First-principles data

Calculations on Al$_4$Ni$_2$LuCa (space group Amm2, No. 38) with DFT-r2SCAN yield a ΔE$_{hull}$ of 21 meV/atom, a cohesion energy of 4.33 eV atom⁻¹, a total density of states (TDOS) at E$_F$ of 0.46 per eV per atom, an unrenormalised electronic heat capacity coefficient of 8.56 mJ/(mol K²) and a ρ$_{calc}$ of 5.22 g/cm3.

With DFT-r2SCAN, we obtain for AuAg$_5$Pd$_6$ (space group C2/m, No. 12) a ΔE$_{hull}$ of 1 meV/atom, a cohesion energy of 3.62 eV atom⁻¹, a total density of states (TDOS) at E$_F$ of 0.50 per eV per atom, an unrenormalised electronic heat capacity coefficient of 14.0 mJ/(mol K²), a ρ$_{calc}$ of 11.9 g/cm3 and a ΔH$_f$ (incl. SOC) of -0.085 eV atom⁻¹.

Calculations on V2RhIr9 (space group P4/mmm) with DFT-r2SCAN yield a ΔE$_{hull}$ of 25 meV/atom, a cohesion energy of 6.93 eV atom⁻¹, a total density of states (TDOS) at E$_F$ of 0.79 per eV per atom, an unrenormalised electronic heat capacity coefficient of 22.2 mJ/(mol K²), a ρ$_{calc}$ of 19.24 g/cm3 and a ΔH$_f$ (incl. SOC) of -0.356 eV atom⁻¹.

Calculations on Mn7W(PO4)12 (space group P1) with r²SCAN+U yield a ΔE$_{hull}$ of 51 meV/atom, a total density of states (TDOS) at E$_F$ of 0.23 per eV per atom, an unrenormalised electronic heat capacity coefficient of 36.7 mJ/(mol K²), a ρ$_{calc}$ of 3.61 g/cm3 and a DOS(E$_F$) (with SOC) of 0.23 per eV per atom.

Calculations on GaAuBa$_4$ (space group C2/c, No. 15) with DFT-r2SCAN yield a ΔE$_{hull}$ of 52 meV/atom, a cohesion energy of 2.81 eV atom⁻¹, a total density of states (TDOS) at E$_F$ of 0.80 per eV per atom, an unrenormalised electronic heat capacity coefficient of 11.34 mJ/(mol K²), a ρ$_{calc}$ of 5.18 g/cm3 and a ΔH$_f$ (incl. SOC) of -0.406 eV atom⁻¹.

With DFT-r2SCAN, we obtain for SnAu$_6$Cu (space group C2/m, No. 12) a ΔE$_{hull}$ of 65 meV/atom, a cohesion energy of 3.45 eV atom⁻¹, a total density of states (TDOS) at E$_F$ of 0.26 per eV per atom, an unrenormalised electronic heat capacity coefficient of 4.80 mJ/(mol K²), a ρ$_{calc}$ of 16.08 g/cm3 and a ΔH$_f$ (incl. SOC) of 0.017 eV atom⁻¹.

With DFT-r2SCAN, we obtain for Y2Ti4Al3N3 (space group C2/c) a ΔE$_{hull}$ of 0.0 meV/atom, a cohesion energy of 5.63 eV atom⁻¹, a total density of states (TDOS) at E$_F$ of 0.50 per eV per atom, an unrenormalised electronic heat capacity coefficient of 14.0 mJ/(mol K²) and a ρ$_{calc}$ of 4.59 g/cm3.

Calculations on GaLaBa (space group P4/nmm, No. 129) with DFT-r2SCAN yield a ΔE$_{hull}$ of 32 meV/atom, a cohesion energy of 3.36 eV atom⁻¹, a total density of states (TDOS) at E$_F$ of 0.35 per eV per atom, an unrenormalised electronic heat capacity coefficient of 2.49 mJ/(mol K²) and a ρ$_{calc}$ of 5.21 g/cm3.

Calculations on La5Ru3 (space group P-1) with DFT-r2SCAN yield a ΔE$_{hull}$ of 33 meV/atom, a cohesion energy of 5.09 eV atom⁻¹, a total density of states (TDOS) at E$_F$ of 0.75 per eV per atom, an unrenormalised electronic heat capacity coefficient of 14.08 mJ/(mol K²) and a ρ$_{calc}$ of 7.69 g/cm3.

Calculations on ZnRhSc$_4$ (space group F$\bar{4}$3m, No. 216) with DFT-r2SCAN yield a ΔE$_{hull}$ of 12 meV/atom, a cohesion energy of 4.34 eV atom⁻¹, a total density of states (TDOS) at E$_F$ of 0.95 per eV per atom, an unrenormalised electronic heat capacity coefficient of 13.38 mJ/(mol K²) and a ρ$_{calc}$ of 4.78 g/cm3.

With DFT-r2SCAN, we obtain for Mo$_3$W$_4$Nb$_4$ (space group C2/m, No. 12) a ΔE$_{hull}$ of 37 meV/atom, a cohesion energy of 6.84 eV atom⁻¹, a total density of states (TDOS) at E$_F$ of 0.44 per eV per atom, an unrenormalised electronic heat capacity coefficient of 11.4 mJ/(mol K²), a ρ$_{calc}$ of 12.79 g/cm3 and a ΔH$_f$ (incl. SOC) of -0.057 eV atom⁻¹.

Calculations on Au$_2$LaCaSb$_2$ (space group P6$_3$/mmc, No. 194) with r²SCAN+rVV10 yield a ΔE$_{hull}$ of 20 meV/atom, a cohesion energy of 4.27 eV atom⁻¹, a total density of states (TDOS) at E$_F$ of 0.34 per eV per atom, an unrenormalised electronic heat capacity coefficient of 4.86 mJ/(mol K²), a ρ$_{calc}$ of 8.65 g/cm3 and a ΔH$_f$ (incl. SOC) of -1.002 eV atom⁻¹.

Calculations on InAg$_2$Se$_3$ (space group Cc, No. 9) with r²SCAN+rVV10 yield a ΔE$_{hull}$ of 72 meV/atom, a cohesion energy of 3.14 eV atom⁻¹, a total density of states (TDOS) at E$_F$ of 0.52 per eV per atom, an unrenormalised electronic heat capacity coefficient of 7.38 mJ/(mol K²) and a ρ$_{calc}$ of 5.86 g/cm3.

Calculations on Al$_4$Pd$_2$Zr$_3$ (space group C2/m, No. 12) with DFT-r2SCAN yield a ΔE$_{hull}$ of 93 meV/atom, a cohesion energy of 5.08 eV atom⁻¹, a total density of states (TDOS) at E$_F$ of 0.67 per eV per atom, an unrenormalised electronic heat capacity coefficient of 14.13 mJ/(mol K²) and a ρ$_{calc}$ of 6.17 g/cm3.

Calculations on Co$_5$YbP$_3$ (space group Pnma, No. 62) with DFT-r2SCAN yield a ΔE$_{hull}$ of 0.0 meV/atom, a cohesion energy of 4.71 eV atom⁻¹, a total density of states (TDOS) at E$_F$ of 0.58 per eV per atom, an unrenormalised electronic heat capacity coefficient of 12.24 mJ/(mol K²), a ρ$_{calc}$ of 8.71 g/cm3 and a ΔH$_f$ (incl. SOC) of -0.741 eV atom⁻¹.

With DFT-r2SCAN, we obtain for Cr2Mn3Ga (space group P4/mmm) a ΔE$_{hull}$ of 57 meV/atom, a cohesion energy of 3.31 eV atom⁻¹, a total density of states (TDOS) at E$_F$ of 0.63 per eV per atom, an unrenormalised electronic heat capacity coefficient of 8.94 mJ/(mol K²) and a ρ$_{calc}$ of 6.52 g/cm3.